Simulation summary

| Compound | Space group | Functional | Remark | Total spin moment [μB/formula unit] |
|---|---|---|---|---|
| ScGeSe3 | R-3, no. 148 | r2SCAN+rVV10 | - | 0.00 |
| SnInO2 | I4/mmm, no. 139 | r2SCAN | - | 0.00 |
| CuSiB6 | R-3m, no. 166 | r2SCAN+rVV10 | - | 0.00 |
| discandium carbide | R-3m, no. 166 | r2SCAN | - | 0.17 |
| Ni2Pd3Au | Cmmm | r2SCAN | another spin order may be lower | 2.55 |
| TlSc2P | R-3m, no. 166 | r2SCAN+rVV10 | - | 0.00 |
| AuTi2Ta(PO4)6 | R3 | r2SCANh | - | 0.00 |
| Nb2FeBa3O9 | P-3m1, no. 164 | PBEsol | other calculations of this phase find no net moment | 4.00 |
| Ga2AgPd | Pmc2_1, no. 26 | r2SCAN | - | 0.00 |
| Ni6FeHf2 | C2/m, no. 12 | OFR2 | another spin order may be lower | 3.33 |
| TiIn2OF4 | Pnma, no. 62 | r2SCAN+rVV10 | - | 0.00 |
| BaSrNiO4 | Cmcm | r2SCAN-L | another spin order may be lower | 0.56 |
| K3Cu3P2 | R-3m | r2SCAN | - | 0.00 |
| Al2Zn5Mg2O14H14Br4Cl2F4 | P1, no. 1 | r2SCAN+rVV10 | - | 0.00 |
| InFeO3 | R32, no. 155 | PBE | not the ground state | 5.02 |
| Cd3MnS2Se2 | C2/m | HSE06 | another spin order may be lower | 5.00 |